* In3GaAs2Sb2 (Fmm2): DFT-PBEsol cell volume 954.1 Å³, number of formula units Z 4
* ordered SnHgSe0.5Te1.5 (R3m): r²SCAN+rVV10 cell volume (hexagonal axes) 673.4 Å³, number of atoms in the cell 24, volume per atom 28.06 Å³
* KAg4In6 (P-6m2): DFT (r2SCAN) cell volume (11 atoms) 263.1 Å³, volume per atom 23.91 Å³
* Zr3NbN2 (Amm2): PET-MAD-S 1.6 (machine-learned potential) cell volume 185.1 Å³, number of atoms in the cell 12
* V3Mn2 (R-3m): DFT (r2SCAN) cell volume (hexagonal axes) 193.9 Å³, number of atoms in the cell 15
* calciotantite (CaTa4O11): DFT-PBE cell volume 421.8 Å³, number of atoms in the cell 32, volume per atom 13.18 Å³
* Ta6C5 (C2/m): WC cell volume 260.8 Å³, number of atoms in the cell 22, volume per atom 11.85 Å³
* LiZnFeO3 (C2): PET-OMat-S (machine-learned potential) cell volume (12 atoms) 115.1 Å³, volume per atom 9.589 Å³
* MgZnGeO4 (Imma): PET-OMat-S+D3(BJ) (machine-learned potential) cell volume (28 atoms) 294.2 Å³
* LaCuOTe (P4/nmm): hybrid DFT (HSE06) cell volume 164.4 Å³, number of formula units Z 2, volume per atom 20.56 Å³
* YCuIn (P-62m): TM cell volume 183.9 Å³, number of formula units Z 3
* CdZnCl4 (P2/c): r²SCAN+rVV10 cell volume (12 atoms) 274.3 Å³